Al2GeS (I-42d, #122) by r2SCAN -> average phonon frequency of the Al atoms 280 cm⁻¹, average phonon frequency of the Ge atoms 178 cm⁻¹, average phonon frequency of the S atoms 244 cm⁻¹
Y2Ni5Zn5 intermetallic (Pmmm, #47) by r2SCAN -> unscreened free-electron (Drude) plasma energy 4.55 eV, minimum principal-axis bare plasma energy ħω_p,min 3.77 eV, lowest plasmon energy 12.89 eV, Q_LSP (−ε′/ε″) at 633 nm 0.39, opaque-surface solar absorptance α_sol 35 %, daylight transmittance of a 10 nm film 28 %